Computed values

Formula	Symmetry	System	Theory	Remark	Result
Pd₄Sb₄TiZr₂	I4̄2m, tetragonal	-	HSE06	-	crystal density 7.832 g/cc; avg. NN distance rNN 2.648 Å; a-axis lattice constant 6.260 Å; lattice parameter c 12.37 Å; mean separation ⟨d⟩ between zirconium and its 4 closest neighbors 2.704 Å; mean separation ⟨d⟩ between titanium and its 4 closest neighbors 2.588 Å
In₂Mg₃Ru₂	R3̄m, rhombohedral	-	PBEsol	-	elastic stiffness constant C33 157.9 GPa; elastic stiffness constant C44 42.99 GPa; VRH Poisson's ratio 0.285; aggregate compressional wave velocity VP 4.715 km s⁻¹; isotropic aggregate VS 2.584 km s⁻¹; elastic Debye temperature θD 328.8 K
BeGeN2	Pna21	(010) surface, 5.9 Å film	PBEsol	-	E_vac − E_VBM 6.11 eV
GaHgSbSe	R3m, rhombohedral	-	HSE06	doubtful: the gap is so narrow that the bands may be inverted	electron effective mass 0.03 m_0